1. orthorhombic Ba2CaP2 (space group No. 63): HSE06 electron Fermi-surface complexity factor calculated with the HSE06 hybrid functional 1.3, HSE06 electron effective mass along the lightest direction 0.24 mₑ, effective mass m* of electrons along the axis of largest mass from the HSE06 hybrid functional 1.47 mₑ, min[E_CB2(k) − E_CB1(k)] for k near the CBM (HSE06) 0.26 eV, assured Fermi surface complexity factor for electrons from HSE06 1.3, assured electron density-of-states effective mass (HSE06) 0.48 mₑ